DFT results

crystal, space group, system, theory, formation energy of the most stable exchange antisite pair [eV]
KHfAsSe, R3m, elements: metals, DFT (r2SCAN), 4.04
KBiTe2, R-3m, elements: metals, r2SCAN+rVV10, 1.32
Cu2MgSiSe4, Pmn21, -, r2SCAN+rVV10, 0.27
Fe3Pt7, C2/m, -, DFT (r2SCAN), 0.08